First-principles data

crystal  space group  method  conventional cell volume [Å³]  number of atoms in the cell
AlGaIn2AsSb3  Cm, #8  GGA-PBEsol  478.7  16
B32 AlLi  -  vdW-DF2  261.8  16